1. Tm₂InTe [P4/mmm, No. 123]: r²SCAN+rVV10 modulus of rigidity (G) 22 GPa, E-modulus 59 GPa
2. SrPdPtSn₂ [I4̄m2, No. 119]: r²SCAN reflectance trough wavelength 470 nm, reflectivity at the bottom of the spectral dip 32 %
3. Pd4Si [Cmmm]: r²SCAN optical dielectric constant (real part, 633 nm) -3.1, imaginary relative permittivity (2nk) at 633 nm 16
4. MoCrMn₄ [F4̄3m, No. 216]: r²SCAN electric field gradient V_zz at Mo 0.77 ×10²¹ V/m², EFG asymmetry (Mo) 0.21, Mo quadrupolar coupling constant C_Q (absolute value) 0.409 MHz, maximum molybdenum nuclear quadrupole resonance (NQR) frequency 0.122 MHz, electric field gradient V_zz at Cr 0.75 ×10²¹ V/m², EFG asymmetry (Cr) 0.35
5. monoclinic HfO2 [P21/c], F on O's site next to Ti on Hf's site: PBE0 (+1/0) charge transition level above the VBM 3.67 eV, (0/-1) charge transition level above the VBM 5.32 eV
6. R-3m Y2C(10-14) on Pmc21 AlGaN2(010) [wurtzite (10-10)]: r²SCAN+rVV10 (remark: this method failed a lab check: work of separation) work of separation per unit area 2.13 J/m²
7. Mg₂TiGeO₆ [R3, No. 146]: HSE06 calculated direct band gap 5.14 eV, mass density 4.43 g/cc, E_compound − E_competing phases 36 meV/atom
8. Ti₃Si [Pmmn, No. 59]: r²SCAN interband part of Im ε(ω) at a photon energy of 0.5 eV 79, interband part of Im ε(ω) at a photon energy of 0.75 eV 50, interband part of Im ε(ω) at a photon energy of 1 eV 36, interband part of Im ε(ω) at a photon energy of 1.25 eV 32, interband part of Im ε(ω) at a photon energy of 1.5 eV 28, interband part of Im ε(ω) at a photon energy of 2 eV 24
9. HgZn2CdSSe3 [Cm], +1.5% biaxial strain in the (001) plane: GGA-PBEsol lowest optical-branch frequency at the BZ center (negative for an imaginary mode) 28.70 1/cm
10. Al- or Ga-site Sc at the AlAs-on-GaAs(001) interface, 1.56×10¹⁴ atoms/cm²: r²SCAN E_seg (relative to bulk GaAs) -0.12 eV, E_seg (relative to bulk AlAs) 0.04 eV, impurity transfer energy from bulk GaAs to bulk AlAs -0.16 eV, band offset shift (AlAs − GaAs) 0.05 eV
11. CaPd₂PtB [P4/mmm, No. 123]: r²SCAN Fermi-level density of states g(E_F) in the presence of SOC 0.57 per eV per atom
12. SrPb2S3 [P-3m1]: GGA-PBEsol lowest optical-branch frequency at the BZ center (negative for an imaginary mode) 45.97 1/cm
13. Sr₃Se₂I₂ [C2/m, No. 12]: r²SCAN+rVV10 effective mass of holes normal to the (100) plane 0.88 m_e, m_h* along b 1.6 m_e, c-axis hole effective mass 5.5 m_e
14. Ag4Te3 [Fd-3m]: r²SCAN+rVV10 optical dielectric constant (real part, 633 nm) -0.24, imaginary relative permittivity (2nk) at 633 nm 0.69
15. Ba₂Fe₃O₈ [P1̄, No. 2]: r²SCAN+U (remark: without LO-TO splitting) highest optical phonon frequency at Γ 664 1/cm
16. CIPS (CuInP₂S₆): r²SCAN, averaged at 300 K, over all directions average effective mass of holes 1.09 m_e
17. ZnCd₃SeTe₃ [R3m, No. 160]: r²SCAN directional harmonic mean hole mass ⟨1/m_h*⟩⁻¹ 0.212 m_e
18. alumohydrocalcite (CaAl₂(CO₃)₂(OH)₄·4H₂O): r²SCAN+rVV10 m*_DOS (electrons) 0.66 m_e, N_c at 300 K 1.4e+19 cm^-3, energy separation between the two lowest conduction bands 0.24 eV, hole effective mass m_p* 9.3 m_e, m_dh* 8.4 m_e, effective density of states for holes at T = 300 K 6.1e+20 cm^-3
19. CaCo2P2 [P3221], As substituting for P, 5.56% As: PBE0 (remark: doubtful) calculated maximum gap around the Fermi energy 1.259 eV, calculated E_LUMO − E_HOMO 1.259 eV
20. Ba3Cr2O6 [R-3c]: r²SCAN+SOC magnetic anisotropy energy density -0.40 MJ/m³, magnetocrystalline anisotropy energy -0.20 meV per magnetic atom
21. InAlP₂ [P4̄m2, No. 115], C-for-P substitution: HSE06 (0/-1) charge transition level above the VBM 0.06 eV, (0/-1) charge transition level below the CBM 2.21 eV
22. Ba₂ScTaS₆ [P2₁/c, No. 14], electrons: r²SCAN+SOC (remark: The undoped crystal's own electrons and holes change the coefficient by 10 μV/K or more up to 10¹⁸ per cm³ at 900 K, and the second set's often at heavier doping and lower temperature too. Those values hang on the gap, and on giving electrons and holes the same relaxation time. r2SCAN usually makes a gap too narrow. HSE06 gives these bands a gap of 1.47 eV) thermopower S with 1e+18 carriers/cm³ at 900 K -594 μV/K, thermopower S with 1e+19 carriers/cm³ at 900 K -497 μV/K, thermopower S with 1e+20 carriers/cm³ at 900 K -302 μV/K, thermopower S with 1e+21 carriers/cm³ at 900 K -114 μV/K
23. Ta4Cr3 [P6/mmm], +3.6% uniaxial strain along [0001]: HSE06 lowest optical-branch frequency at the BZ center (negative for an imaginary mode) 95.67 1/cm
24. CuCdAlTe₃ [Cm, No. 8], vanadium-for-Cu substitution: r²SCAN+rVV10 with HSE06 band edges zero-phonon line for hole capture in charge state 0 1.16 eV, lattice reorganization energy λ (h⁺ capture, initial q = 0) 0.13 eV, emission peak energy for radiative hole capture in charge state 0 1.03 eV, full width at half maximum of the emission band at 300 K for hole capture at charge 0 0.19 eV